Simulation summary

Ti2MnNiGeSi in Pmn21 by r2SCAN+rVV10 -> unit cell volume (12 atoms) 165.8 Å³
HgAl2GeSb4 in I-4, #82 by r²SCAN -> unit-cell volume (Z = 2) 487.5 Å³, volume per atom 30.47 Å³